r2SCAN+rVV10 run on LaScOSe2 (space group P21/m), species: Se finished: reaction energy for release of solid selenium = 2.71 eV per Se atom, weight loss as selenium in the first decomposition step = 11.0 %